hexagonal Mn5Ge3 in P63/mcm, No. 193 | r2SCAN meta-GGA | isochoric molar heat capacity at 50 K: 44.0 J/(mol K) | isochoric molar heat capacity at 100 K: 116.0 J/(mol K) | isochoric molar heat capacity at 200 K: 170.4 J/(mol K) | isochoric molar heat capacity at 298 K: 185.6 J/(mol K) | isochoric molar heat capacity at 600 K: 196.0 J/(mol K) | isochoric molar heat capacity at 1000 K: 198.4 J/(mol K)
monoclinic Ba3HfV2O9 in C2, No. 5 | r²SCAN+U | isochoric molar heat capacity at 50 K: 52 J/(mol K) | isochoric molar heat capacity at 100 K: 138 J/(mol K) | isochoric molar heat capacity at 200 K: 252 J/(mol K) | isochoric molar heat capacity at 298 K: 304 J/(mol K) | isochoric molar heat capacity at 600 K: 352 J/(mol K) | isochoric molar heat capacity at 1000 K: 366 J/(mol K)